{"compound": "Co2 Cr1 Si2 V1", "space_group": "P21/m, #11", "system": "(11-2) surface", "method": "PBEsol", "surface energy [J/m²]": 2.71}
{"compound": "Pd3 V1", "space_group": "P63/mmc, #194", "method": "r2SCAN", "elastic constant (C11) [GPa]": 291, "elastic constant (C12) [GPa]": 156, "elastic constant (C13) [GPa]": 117, "elastic constant (C33) [GPa]": 313, "elastic constant (C44) [GPa]": 43.2}
{"compound": "Ta2Si", "space_group": "I4/mcm", "system": "In substituting for Si, 12.5% In", "method": "PBEsol", "density of states within about 0.4 eV of the Fermi level [states/eV per atom]": 0.603}
{"compound": "film of Ag(111) on BaO-terminated BaZrO3(001)", "method": "r2SCAN+rVV10", "spacing [Å]": 2.86}
{"compound": "Cu2 Pt3", "space_group": "R-3m, #166", "method": "r2SCAN", "interband ε2 (3 eV)": 10, "interband ε2 (5 eV)": 5.1}
{"compound": "Cr2 Ir5 V1", "space_group": "Immm, #71", "method": "r2SCAN", "field gradient Vzz (V) [×10²¹ V/m²]": 0.27}
{"compound": "Cu4 Si3 Th1", "space_group": "P4/mmm, #123", "method": "r2SCAN", "interband ε2 (0.5 eV)": 44, "interband ε2 (0.75 eV)": 31, "interband ε2 (1 eV)": 22, "interband ε2 (1.25 eV)": 15, "interband ε2 (1.5 eV)": 12, "interband ε2 (2 eV)": 17}
{"compound": "BeAlSiO4(OH)", "space_group": "P21/c", "method": "r2SCAN", "highest phonon frequency [cm-1]": 3735, "mean phonon frequency [cm-1]": 680, "Debye temperature of the mean phonon frequency [K]": 1305, "widest phonon gap [cm-1]": 2596, "zero point energy [meV/atom]": 126.5, "isochoric specific heat at 298 K [J/(g K)]": 0.859}
{"compound": "Ge7Si25", "space_group": "P1", "system": "holes", "method": "r2SCAN + spin-orbit coupling", "remark": "The undoped crystal's own electrons and holes change the coefficient by 10 μV/K or more up to 10¹⁸ per cm³ at 600 K and up to 10¹⁹ at 900 K, and the second set's often at heavier doping and lower temperature too. Those values hang on the gap, and on giving electrons and holes the same relaxation time. r2SCAN usually makes a gap too narrow. HSE06 gives these bands a gap of 1.03 eV", "Seebeck coefficient at 900 K (doping 1e+18 per cm³) [μV/K]": 158, "Seebeck coefficient at 900 K (doping 1e+19 per cm³) [μV/K]": 404, "Seebeck coefficient at 900 K (doping 1e+20 per cm³) [μV/K]": 243, "Seebeck coefficient at 900 K (doping 1e+21 per cm³) [μV/K]": 87}
{"compound": "Cd1 Ga1 N1 O1", "space_group": "Pca21, #29", "method": "r2SCAN+rVV10", "volume [Å³ per atom]": 13.3}
{"compound": "Cs3 O8 P2 Y1", "space_group": "P21, #4", "system": "vacant cesium site (VCs), 2a position with (x, y, z) = (0.01, 0, 0.3)", "method": "r2SCAN with HSE06 band edges", "remark": "further charges may be stable", "unpaired electrons (charge 0)": 1, "unpaired electrons (charge -1)": 0.00}
{"compound": "elemental bromine (Br)", "space_group": "Cmce, #64", "method": "r2SCAN+rVV10 shifted to the HSE06 gap", "theoretical onset above band gap [eV]": 0.36, "onset of direct absorption at 10 per μm [eV]": 3.04, "direct absorption at 589 nm [per μm]": 0.00, "efficiency of an ideal solar cell 0.5 μm thick by direct absorption [%]": 5.8}
{"compound": "Ga1 In2 N4 Sc1", "space_group": "C2/m, #12", "system": "under biaxial strain of +3% in the (010) plane, other dimensions fixed", "method": "r2SCAN", "lowest optical phonon at the zone centre (negative if imaginary) [cm⁻¹]": -107.1}
{"compound": "Cl6 Mn1 Sc1", "space_group": "C2, #5", "method": "r2SCAN+U+rVV10", "field gradient Vzz (Mn) [×10²¹ V/m²]": 5.45, "field gradient's asymmetry (Mn)": 0.04, "quadrupole coupling size (Mn) [MHz]": 43.5, "highest NQR line (Mn) [MHz]": 13.0, "field gradient Vzz (Sc) [×10²¹ V/m²]": -1.23, "field gradient's asymmetry (Sc)": 0.57}
{"compound": "Mg4PtZn3", "space_group": "P4/mmm", "method": "r2SCAN", "states at the Fermi level per eV per atom of its element (Pt 5d)": 0.22, "states at the Fermi level per eV per atom of its element (Zn 3d)": 0.004}
{"compound": "Cd1 Mg1 Se2", "space_group": "P-4m2, #115", "system": "under biaxial strain of -3.6% in the (001) plane, other dimensions fixed", "method": "r2SCAN", "theoretical smallest direct gap [eV]": 2.246}
{"compound": "KPuGeS3", "space_group": "P21/m", "method": "r2SCAN+rVV10", "nearest neighbours (Ge–S) [Å]": 2.31, "nearest neighbours (Pu–S) [Å]": 2.76, "nearest neighbours (K–S) [Å]": 3.19}
{"compound": "F2 Ga2 Mo1 O8 W1", "space_group": "P-4m2, #115", "system": "-1.6% [100] uniaxial strain", "method": "r2SCAN", "lowest optical phonon at the zone centre (negative if imaginary) [cm⁻¹]": -92.57}
{"compound": "perovskite copper(II) selenite", "system": "temperature: 600 K", "method": "r2SCAN", "lattice thermal conductivity (a) [W/(m K)]": 2.5, "lattice thermal conductivity (b) [W/(m K)]": 3.5, "lattice thermal conductivity (c) [W/(m K)]": 2.1}
{"compound": "Mg4 S1 Se3", "space_group": "P3m1, #156", "method": "PET-OMat-S (machine-learned potential)", "shear modulus (Hill average) [GPa]": 15.77, "Young's modulus (Hill average) [GPa]": 42.56, "elastic constant C11 [GPa]": 70.68, "elastic constant C12 [GPa]": 40.04, "elastic constant C13 [GPa]": 33.76, "elastic constant C33 [GPa]": 69.17}
{"compound": "Ta2Si(101) (I4/mcm) on a CaSnO3(01-12) (R-3) substrate", "method": "r2SCAN+rVV10", "remark": "this method failed a lab check: work of separation", "work of separation [J/m²]": 2.23}
{"compound": "cesium lithium yttrium bromide (Cs2LiYBr6)", "space_group": "Fm-3m, #225", "method": "PBEsol", "lowest optical phonon at the zone centre (negative if imaginary) [cm⁻¹]": 15.78}
{"compound": "As3 K2 Mn3 O12", "space_group": "C2/c, #15", "method": "r2SCAN+U", "mean Bader charge (K) [e]": 0.86, "mean Bader charge (Mn) [e]": 1.70, "mean Bader charge (As) [e]": 2.81, "mean Bader charge (O) [e]": -1.27}
{"compound": "Ag1 F2 O2 Sr2", "space_group": "I4/mmm, #139", "method": "r2SCAN", "mean Bader basin volume (Ag) [Å³]": 18.9, "mean Bader basin volume (Sr) [Å³]": 16.3, "mean Bader basin volume (O) [Å³]": 13.2, "mean Bader basin volume (F) [Å³]": 15.4}